formula & symmetry & theory & result \\
\hline
YPt2In & P21/m & r²SCAN & In 5p electron count per atom (filled states) 2.1; occupied In 5p band center relative to the Fermi level -3.54 eV \\
Cs₂Bi₂US₆ & C2/m, #12 & r2SCAN+rVV10 & Cs 5p electron count per atom (filled states) 6.0; barycentre of the filled part of the Cs 5p band referenced to the valence band edge E$_v$ -8.99 eV; Bi 6s electron count per atom (filled states) 2.0; barycentre of the filled part of the Bi 6s band referenced to the valence band edge E$_v$ -10.44 eV; Bi 6p electron count per atom (filled states) 2.1; U 6d electron count per atom (filled states) 2.3 \\
Ac2SnAt2 & R-3m & r2SCAN+rVV10 & Sn 5p electron count per atom (filled states) 3.2; barycentre of the filled part of the Sn 5p band referenced to the valence band edge E$_v$ -0.67 eV; At 6p electron count per atom (filled states) 5.2; barycentre of the filled part of the At 6p band referenced to the valence band edge E$_v$ -3.10 eV \\
Rb$_2$TlCo$_2$F$_7$ & #44 & r2SCAN+U & Co 3d electron count per atom (filled states) 7.1; barycentre of the filled part of the Co 3d band referenced to the valence band edge E$_v$ -2.13 eV; F 2p electron count per atom (filled states) 5.7; barycentre of the filled part of the F 2p band referenced to the valence band edge E$_v$ -3.35 eV \\
Ni$_5$As & #12 & r²SCAN & Ni 3d electron count per atom (filled states) 8.9; occupied Ni 3d band center relative to the Fermi level -2.02 eV; As 4s electron count per atom (filled states) 1.6; occupied As 4s band center relative to the Fermi level -12.97 eV; As 4p electron count per atom (filled states) 3.7; occupied As 4p band center relative to the Fermi level -5.88 eV \\
C$_8$H$_4$F$_3$N & #14 & r2SCAN+rVV10 & F 2p electron count per atom (filled states) 5.2; barycentre of the filled part of the F 2p band referenced to the valence band edge E$_v$ -5.20 eV \\
TlAcUO$_6$ & #163 & r²SCAN & Tl 6s electron count per atom (filled states) 0.7; barycentre of the filled part of the Tl 6s band referenced to the valence band edge E$_v$ -5.48 eV; Tl 6p electron count per atom (filled states) 0.7; barycentre of the filled part of the Tl 6p band referenced to the valence band edge E$_v$ -2.79 eV; Ac 6d electron count per atom (filled states) 0.9; barycentre of the filled part of the Ac 6d band referenced to the valence band edge E$_v$ -2.24 eV \\
Zr$_2$Nb$_3$Ru & #194 & r²SCAN & Zr 4d electron count per atom (filled states) 2.9; occupied Zr 4d band center relative to the Fermi level -1.39 eV; Nb 4d electron count per atom (filled states) 4.3; occupied Nb 4d band center relative to the Fermi level -1.84 eV; Ru 4d electron count per atom (filled states) 7.2; occupied Ru 4d band center relative to the Fermi level -2.73 eV \\